DFT results

KBPO4F (space group Cc) / r2SCAN / highest linear electro-optical (Pockels) coefficient: 0.96 pm/V / maximum electro-optic figure of merit n³r: 3.19 pm/V / max. EO figure of merit n³r/εr (εr parallel to the field): 0.70 pm/V